r2SCAN meta-GGA run on ScRuP (scandium ruthenium phosphide) [P6̄2m, hexagonal] (remark: metallic, and in good metals electrons carry most of the heat) finished: bulk/shear modulus ratio = 1.70, longitudinal sound velocity vL = 7.10 km s⁻¹, vt = 4.08 km s⁻¹, average speed of sound = 4.53 km s⁻¹, ΘD = 548 K, κ_min = 1.4 W/(m K)
r2SCAN meta-GGA run on La₆Cu₆O₁₇ (lanthanum copper oxide) [C2/m, monoclinic] (remark: metallic, and in good metals electrons carry most of the heat) finished: bulk/shear modulus ratio = 2.38, longitudinal sound velocity vL = 5.72 km s⁻¹, vt = 2.97 km s⁻¹, average speed of sound = 3.32 km s⁻¹, ΘD = 409 K, κ_min = 1.1 W/(m K)